Computed values

PBEsol+D3(BJ) run on Mg2ZnSTe2 [Imm2] finished: volume of the unit cell (Z = 2) = 321.7 Å³
r2SCAN run on HfNbN2 [Ama2] finished: volume of the unit cell = 356.0 Å³, number of atoms in the cell = 32